First-principles data

Formula	Space group	Theory	Result
thorite (ThSiO4)	-	r²SCAN	α_h 4.12; hole-polaron binding energy E_b 302 meV; average longitudinal optical (LO) phonon energy 69 meV
Cu2CdSiTe2Se2	Fmm2, #42	r²SCAN+rVV10 and r²SCAN	α_h 0.369; hole-polaron binding energy E_b 8.0 meV; average longitudinal optical (LO) phonon energy 22 meV
Sr3CaS4	Cmmm, #65	r²SCAN+rVV10 and r²SCAN	α_h 2.27; hole-polaron binding energy E_b 88 meV; polaron-renormalized hole effective mass 1.4 m_0; average longitudinal optical (LO) phonon energy 38 meV
SrTaF7	P21/m	r²SCAN	α_h 12.0; average longitudinal optical (LO) phonon energy 43 meV
YWN3	R3c, #161	r²SCAN	α_h 1.20; hole-polaron binding energy E_b 90 meV; average longitudinal optical (LO) phonon energy 74 meV
Ba4B2ON4	Cmce, #64	r²SCAN	α_h 4.86; hole-polaron binding energy E_b 220 meV; average longitudinal optical (LO) phonon energy 42 meV
Cu3TaTeSe2S	Cm, #8	r²SCAN	α_h 0.092; hole-polaron binding energy E_b 3.0 meV; polaron-renormalized hole effective mass 0.59 m_0; average longitudinal optical (LO) phonon energy 32 meV
sulvanite-type Cu3VTe4	-	r²SCAN+rVV10 and r²SCAN	α_h 0.138; hole-polaron binding energy E_b 1.9 meV; polaron-renormalized hole effective mass 0.53 m_0; average longitudinal optical (LO) phonon energy 14 meV
alpha-MoO3	-	r²SCAN+rVV10 and r²SCAN	α_h 2.47; hole-polaron binding energy E_b 208 meV; polaron-renormalized hole effective mass 3.4 m_0
La8O8Te3Se	P4/mmm, #123	r²SCAN	α_h 3.03; hole-polaron binding energy E_b 113 meV; average longitudinal optical (LO) phonon energy 36 meV
Ba4SeS3	Cmmm, #65	r²SCAN+rVV10 and r²SCAN	α_h 2.95; hole-polaron binding energy E_b 90 meV; polaron-renormalized hole effective mass 1.6 m_0; average longitudinal optical (LO) phonon energy 29 meV
Zn4Te3Se	P-43m, #215	r²SCAN+rVV10 and r²SCAN	α_h 0.568; hole-polaron binding energy E_b 15 meV; polaron-renormalized hole effective mass 0.61 m_0; average longitudinal optical (LO) phonon energy 27 meV
La4N2Te2Se	C2/m, #12	r²SCAN+rVV10 and r²SCAN	α_h 1.52; hole-polaron binding energy E_b 50 meV; polaron-renormalized hole effective mass 0.86 m_0; average longitudinal optical (LO) phonon energy 32 meV
PbIBr	Pnma, #62	r²SCAN+rVV10 and r²SCAN	α_h 3.30; hole-polaron binding energy E_b 48 meV; polaron-renormalized hole effective mass 1.4 m_0; average longitudinal optical (LO) phonon energy 14 meV
K2TiSi3O9	P63/m	r²SCAN	α_h 8.01; average longitudinal optical (LO) phonon energy 68 meV